hybrid DFT (HSE06) predicts that Ru on Hf's site in amorphous La2Hf2O7 (mean over sites) (remark: this method missed its lab check; a learned potential made the glass) has an E_vert(+2→+1) referenced to the valence band maximum of 1.71 eV, a vertical defect level below Ec, charge state +2 to +1 of 3.62 eV, an E_vert(+1→0) referenced to the valence band maximum of 3.05 eV, a vertical defect level below Ec, charge state +1 to 0 of 2.28 eV, an E_vert(0→+1) referenced to the valence band maximum of 1.11 eV and a vertical defect level below Ec, charge state 0 to +1 of 4.22 eV. HSEsol gives AuAg4In (Cmmm) a volume per atom of 17.5 Å^3/atom. r2SCAN+rVV10 predicts that glassy Al-La-Hf-O (cation ratio Al:La:Hf = 75:18:7) (remark: a learned potential made the glass; this method failed its lab check; its conductivities tend to be low) has an Allen–Feldman κ at 600 K of 1.25 W/mK. PBEsol+D3(BJ) predicts that ordered BeGeP₁.₅Sb₀.₅ (#5) has a CBM effective mass of 0.32 m₀. MACE-MPA-0 (machine-learned potential) gives AgLiSi₂ (#187) a formation energy from the elements of 0.70 eV/atom. r2SCAN+rVV10 shifted to the HSE06 gap gives K₂NdPmS₄ (#10) (remark: 4f levels left out) a direct absorption onset at α = 1 μm⁻¹ of 3.60 eV, a calculated absorption edge offset above Eg of 0.48 eV, a direct absorption onset at α = 10 μm⁻¹ of 3.71 eV, a direct absorption coefficient at 589 nm of 0.00 per μm and an ideal solar cell efficiency for a 0.5 μm thick absorber with direct absorption only of 0.8 %. r2SCAN with spin–orbit coupling gives Co₄FeMn₃ (#123) a spin magnetization μ₀M of 2.17 T. DFT (r2SCAN) gives NaCm(SeO₄)₂ (#2) a calculated minimum direct band gap of 4.00 eV. EAM (force field) gives CuFe₂Ni₉ (#123) a compression modulus of 162 GPa. r2SCAN with HSE06 band edges gives hafnium monosilicide/InGaP₂ (001) (remark: this method failed a lab check: a barrier's change between two contacts on one III–V crystal; this method failed a lab check: a barrier's change between two nitrides or other such compounds on Si or Ge) a barrier height ΦBn of 0.90 eV and a barrier height ΦBp of 0.83 eV. r2SCAN+rVV10 gives Rb2Te3 (Pnma) an electron effective mass along a of 0.17 m₀, an effective mass of electrons along the crystallographic c axis of 0.42 m₀ and an electron mass parallel to the b-axis of 14 m₀. r2SCAN+rVV10 with the gap of HSE06, with independent particles gives HgS₃Zn₂ (#36) a highest principal refractive index n_max (λ → ∞) of 2.44 and a WDD single-effective-oscillator energy Eo of 5.8 eV. TASK gives a neutral vacancy on the gold sublattice in AuKSe₂ (#127) (32-site supercell) (remark: doubtful) a net spin magnetization integrated over the cell of 0.333 μ_B and a maximum local spin moment of 0.032 μ_B. r2SCAN with HSE06 band edges gives a nitrogen-on-tungsten antisite in N₃WY (#11) a zero-phonon line energy E_ZPL for capture of an electron by the defect with charge 0 of 1.49 eV, a reorganization energy for electron capture by the q = 0 defect of 0.86 eV, a mean phonon energy of the q → q − 1 electron-capture transition with q = 0 of 59 meV, a classical NMP barrier (e⁻ capture, initial charge state 0) of 0.12 eV, an emission peak energy for radiative electron capture in charge state 0 of 0.63 eV and a PL FWHM (300 K, electron capture, initial charge 0) of 0.59 eV. vdW-DF3-opt1 gives Zr2PbAsTe2 (P-4m2) an electronic density of states near the Fermi level (within about 0.2 eV) of 0.412 states/eV per atom. r2SCAN+rVV10 predicts that AuBaSTe₂Y (#63) has a calculated minimum direct band gap of 1.24 eV and a calculated electronic band gap Eg with SOC included of 0.87 eV.